Calculated properties

ordered Hf0.5Zr0.5O2 (Pc, no. 7), complex formed by Hf-site Sc and Hf-site Sc (Sc_Hf–Sc_Hf), atomically ordered alloy / DFT-r2SCAN (remark: the host may rearrange around Sc_Hf–Sc_Hf(+1)) / E(+/0) - E_VBM: -0.10 eV
Ag2CdSiSe2S2 (C2), Cd vacancy / r2SCAN with HSE06 band edges / E(0/2−) - E_VBM: 0.52 eV / E_CBM - E(0/2−): 1.19 eV
monoclinic yttrium oxide (C2/m, no. 12), O-site C (C_O), 2a (0, 0, 0) / DFT-HSE06 / E(4+/3+) - E_VBM: 2.32 eV / E_CBM - E(4+/3+): 3.28 eV / E(0/−) - E_VBM: 2.90 eV / E_CBM - E(0/−): 2.71 eV / E(−/2−) - E_VBM: 3.56 eV / E_CBM - E(−/2−): 2.05 eV
IrTe6Br3 (R-3c, no. 167), Br-site O (O_Br) / DFT-HSE06 (remark: further charges may be stable) / E(0/−) - E_VBM: 0.45 eV / E_CBM - E(0/−): 1.22 eV